DFT results

Within WC, L12 LiAl3 (at the lattice parameters of ScAl3) is found to have an average DOS within approximately ±0.2 eV of the Fermi level of 0.333 states/eV per atom and a mean carrier speed at the Fermi energy of 11.53 10⁵ m/s.
Within r²SCAN+rVV10, KAgCa2Cl6 (space group R3) is found to have a cell volume per atom of 27.1 Å^3/atom.